DFT results

DFT (r2SCAN) run on Mg14GaSi (P-6m2) finished: plasma frequency = 5.09 eV, rms Fermi velocity = 7.33 ×10⁵ m/s, resistivity times mean free path = 14.6 ×10⁻¹⁶ Ω m², lowest plasma frequency = 4.97 eV, highest plasma frequency = 5.33 eV, resistivity times mean free path along best axis = 13.6 ×10⁻¹⁶ Ω m²
DFT (r2SCAN) run on Ca4IrSn (C2/c) finished: plasma frequency = 1.92 eV, rms Fermi velocity = 2.67 ×10⁵ m/s, resistivity times mean free path = 39.7 ×10⁻¹⁶ Ω m², lowest plasma frequency = 1.77 eV, highest plasma frequency = 2.15 eV, resistivity times mean free path along best axis = 33.1 ×10⁻¹⁶ Ω m²
DFT (r2SCAN) run on Li7Nb8O24 (P1) finished: volume = 10.9 Å³ per atom
r2SCAN+rVV10 run on FeAl6(100) on top of LaNi2(110) finished: work of separation = 3.18 J/m², shortest distance across = 2.28 Å, contact potential = 1.21 eV